Calculated properties

Zr2Fe5AlB2 (space group Pbam) | DFT-r2SCAN | cell volume V (20 atoms) 241.6 Å³
Hf3Ge2B4 (space group P-3m1) | DFT-r2SCAN | cell volume V 115.5 Å³ | number of atoms in the cell 9
monoclinic W3Mo2Si10 (space group C2/m) | PET-OMAD-S (machine-learned potential) | cell volume V 400.0 Å³ | number of atoms in the cell 30 | volume per atom 13.33 Å³
orthorhombic BaTi3SbAs3 (space group Fmmm) | r²SCAN+rVV10 | cell volume V (Z = 8) 1391 Å³
Bi2TiAlO6 (space group R3) | PET-OMat-S (machine-learned potential) | cell volume V (hexagonal axes) 365.1 Å³ | number of formula units Z 3 | volume per atom 12.17 Å³
Cd2SnZnO4 (space group P4mm) | MACE-MPA-0 (machine-learned potential) (remark: doubtful: it relaxed to a cell whose proportions differ from the given one's by over 8%) | cell volume V 113.9 Å³ | number of formula units Z 1 | volume per atom 14.24 Å³
rhombohedral MgGeN2 (space group R3m) | DFT (LDA) | cell volume V (hexagonal axes) 140.3 Å³ | number of formula units Z 3 | volume per atom 11.69 Å³
cubic In4PN3 (space group P-43m) | AM05 | cell volume V (8 atoms) 144.8 Å³ | volume per atom 18.10 Å³
tetragonal RbBe4As3 (space group P4/mmm) | BEEF-vdW | cell volume V 147.7 Å³ | number of formula units Z 1
triclinic SnSi2GeO8 (space group P1) | DFT-r2SCAN | cell volume V 181.8 Å³ | number of atoms in the cell 12 | volume per atom 15.15 Å³
rhombohedral CaCdF4 (space group R-3m) | PBE+D4 | cell volume V (hexagonal axes, 18 atoms) 249.2 Å³ | volume per atom 13.84 Å³
hexagonal CuGa2GeN4 (space group P-6m2) | PET-MAD-S 1.6 (machine-learned potential) | cell volume V 87.11 Å³ | number of atoms in the cell 8 | volume per atom 10.89 Å³
AuHfTiO5 (space group P21/c) | r²SCAN+U | cell volume V 804.5 Å³ | number of atoms in the cell 64 | volume per atom 12.57 Å³
monoclinic ScCr3As3 (space group C2/m) | r²SCAN+rVV10 | cell volume V (Z = 4) 500.9 Å³
Ru (space group Fm-3m) | DFT-PBE | cell volume V 55.11 Å³ | number of atoms in the cell 4 | volume per atom 13.78 Å³
In2GaPAs2 (space group Cm) | SevenNet-l3i5+D3(BJ) (machine-learned potential) | cell volume V (12 atoms) 308.0 Å³
orthorhombic BaPb2SrO4 (space group Cmmm) | DFT-PBEsol | cell volume V 287.1 Å³ | number of formula units Z 2
MgVSbO6 (space group Cm) | DFT-PBEsol | cell volume V (18 atoms) 210.1 Å³
MnFe4 (space group Fmmm) | DFT-r2SCAN | cell volume V 242.0 Å³ | number of formula units Z 4
rhombohedral TiS2 (space group R-3m) | r²SCAN+rVV10 | cell volume V (hexagonal axes) 179.5 Å³ | number of formula units Z 3
orthorhombic InVO4 (space group Cmmm) | SevenNet-0 (machine-learned potential) | cell volume V 141.5 Å³ | number of formula units Z 2
monoclinic SnSi2O6 (space group C2) | SevenNet-l3i5 (machine-learned potential) | cell volume V (18 atoms) 265.9 Å³ | volume per atom 14.77 Å³
CdHgTe2 (space group Pmc21) | AM05 | cell volume V 280.8 Å³ | number of atoms in the cell 8 | volume per atom 35.10 Å³
Ni (space group Pm-3n) | EAM (force field) | cell volume V 90.55 Å³ | number of atoms in the cell 8
tetragonal NiAu4Cu5 (space group P4/mmm) | r²SCAN+rVV10 | cell volume V 135.8 Å³ | number of formula units Z 1
RbAu (space group Pm-3m) | PET-OMat-S (machine-learned potential) | cell volume V 73.91 Å³ | number of formula units Z 1 | volume per atom 36.95 Å³
tetragonal Cs2TiBr4Cl2 (space group I4/mmm) | PET-OMAD-S+D3(BJ) (machine-learned potential) | cell volume V (Z = 2) 526.1 Å³ | volume per atom 29.23 Å³
rhombohedral InAlP2 (space group R-3m) | DFT-PBEsol | cell volume V (hexagonal axes) 217.4 Å³ | number of atoms in the cell 12
Pb2GeSiO8 (space group Cmm2) | PET-MAD-S 1.6 (machine-learned potential) | cell volume V (24 atoms) 266.3 Å³
orthorhombic La2Pd3Ga5 (space group Ibam) | DFT-r2SCAN | cell volume V 781.6 Å³ | number of atoms in the cell 40
orthorhombic HfTiSi (space group Ima2) | r²SCAN+SOC | cell volume V (Z = 4) 204.3 Å³
orthorhombic BaFeF4 (space group Cmc2_1) | r²SCAN+U | cell volume V (24 atoms) 366.0 Å³ | volume per atom 15.25 Å³